Computed values

## Ti₃Rh (Pm3̄m)
HSE12 results
cell volume V: 63.17 Å³
number of atoms in the cell: 4